Simulation summary

formula; space group; case; theory; remark; result
Sc2GaAl3; Pmm2; -; r2SCAN meta-GGA; -; "unscreened Drude ħω_p 4.61 eV; unscreened plasma energy (minimum over polarisation directions) 3.72 eV; lowest plasmon energy 15.08 eV; solar-weighted absorptance of an optically thick sample 43 %; luminous transmittance of a 10 nm thick film 24 %; energy width ΔE of the hyperbolic window 0.00 eV"
PrRh3C; No. 221; hole transport; r2SCAN + SOC; The undoped crystal's own electrons and holes change the coefficient by 10 μV/K or more up to 10²¹ per cm³ at 300 K, up to 10²¹ at 600 K and up to 10²¹ at 900 K, and the second set's often at heavier doping and lower temperature too. Those values, of which some even have their sign reversed, hang on the overlap, and on giving electrons and holes the same relaxation time. r2SCAN can close a real gap. In the DFT code and without spin-orbit coupling, HSE06 gives these bands no gap; "S (600 K, doping 1e+18 cm⁻³) -11 μV K⁻¹; S (600 K, doping 1e+19 cm⁻³) -11 μV K⁻¹; S (600 K, doping 1e+20 cm⁻³) -11 μV K⁻¹; S (600 K, doping 1e+21 cm⁻³) -5 μV K⁻¹"
CuCd2InS4; No. 121; -; r2SCAN meta-GGA; -; frequency of the highest polar LO mode 322 1/cm
TlBi2O6; No. 136; -; r2SCAN meta-GGA; -; incompressibility 143 GPa